Simulation summary

Mg<sub>3</sub>ZrFe<sub>8</sub> in #160 / DFT-r2SCAN / E above hull 112 meV atom⁻¹ / cohesive energy 3.96 eV/atom / density of states at the Fermi level 0.75 per eV per atom / γ<sub>band</sub> 21.4 mJ/(mol K²) / crystallographic density D<sub>x</sub> 5.84 g cm⁻³
Fe<sub>3</sub>Pd<sub>4</sub> in #12 / DFT-r2SCAN / E above hull 34 meV atom⁻¹ / cohesive energy 4.45 eV/atom / density of states at the Fermi level 0.53 per eV per atom / γ<sub>band</sub> 8.68 mJ/(mol K²) / crystallographic density D<sub>x</sub> 10.09 g cm⁻³
HfCo<sub>4</sub>Al<sub>3</sub> in #123 / DFT-r2SCAN / E above hull 41 meV atom⁻¹ / cohesive energy 5.01 eV/atom / density of states at the Fermi level 0.24 per eV per atom / γ<sub>band</sub> 4.56 mJ/(mol K²) / crystallographic density D<sub>x</sub> 8.17 g cm⁻³ / SOC-corrected formation energy -0.508 eV/atom
Mg<sub>7</sub>InSn<sub>2</sub> in #139 / DFT-r2SCAN / E above hull 48 meV atom⁻¹ / cohesive energy 2.24 eV/atom / density of states at the Fermi level 0.18 per eV per atom / γ<sub>band</sub> 4.2 mJ/(mol K²) / crystallographic density D<sub>x</sub> 3.56 g cm⁻³ / SOC-corrected formation energy -0.154 eV/atom
Pd<sub>3</sub>Bi<sub>2</sub>P in #63 / DFT-r2SCAN / E above hull 102 meV atom⁻¹ / cohesive energy 3.64 eV/atom / density of states at the Fermi level 0.54 per eV per atom / γ<sub>band</sub> 7.68 mJ/(mol K²) / crystallographic density D<sub>x</sub> 10.15 g cm⁻³ / SOC-corrected formation energy -0.239 eV/atom
YTiPt<sub>6</sub> in #123 / DFT-r2SCAN / E above hull 0.0 meV atom⁻¹ / cohesive energy 6.36 eV/atom / density of states at the Fermi level 0.42 per eV per atom / γ<sub>band</sub> 7.84 mJ/(mol K²) / crystallographic density D<sub>x</sub> 16.85 g cm⁻³ / SOC-corrected formation energy -0.969 eV/atom
Ba2In3Ga4Sn in P-4m2 / DFT-r2SCAN / E above hull 29 meV atom⁻¹ / cohesive energy 3.06 eV/atom / density of states at the Fermi level 0.28 per eV per atom / γ<sub>band</sub> 6.5 mJ/(mol K²) / crystallographic density D<sub>x</sub> 6.35 g cm⁻³ / SOC-corrected formation energy -0.472 eV/atom
Ti<sub>2</sub>MoIn in #123 / DFT-r2SCAN / E above hull 0.0 meV atom⁻¹ / cohesive energy 4.64 eV/atom / density of states at the Fermi level 0.66 per eV per atom / γ<sub>band</sub> 6.24 mJ/(mol K²) / crystallographic density D<sub>x</sub> 7.32 g cm⁻³
SrRu<sub>2</sub>Zn<sub>2</sub>C in #123 / DFT-r2SCAN / E above hull 0.0 meV atom⁻¹ / cohesive energy 4.33 eV/atom / density of states at the Fermi level 0.40 per eV per atom / γ<sub>band</sub> 5.70 mJ/(mol K²) / crystallographic density D<sub>x</sub> 7.49 g cm⁻³
WFeNiIr in #119 / DFT-r2SCAN / E above hull 64 meV atom⁻¹ / cohesive energy 6.24 eV/atom / density of states at the Fermi level 0.48 per eV per atom / γ<sub>band</sub> 4.48 mJ/(mol K²) / crystallographic density D<sub>x</sub> 15.61 g cm⁻³ / SOC-corrected formation energy -0.138 eV/atom
Ho<sub>2</sub>Mn<sub>12</sub>P<sub>7</sub> in #174 / DFT-r2SCAN / E above hull 0.0 meV atom⁻¹ / density of states at the Fermi level 0.54 per eV per atom / γ<sub>band</sub> 26.7 mJ/(mol K²) / crystallographic density D<sub>x</sub> 6.81 g cm⁻³ / net magnetic moment excluding 4f moments 0.00 μB per formula unit
Y<sub>4</sub>SbPS<sub>2</sub> in #10 / DFT-r2SCAN / E above hull 65 meV atom⁻¹ / cohesive energy 5.47 eV/atom / density of states at the Fermi level 0.35 per eV per atom / γ<sub>band</sub> 6.56 mJ/(mol K²) / crystallographic density D<sub>x</sub> 5.00 g cm⁻³ / SOC-corrected formation energy -1.931 eV/atom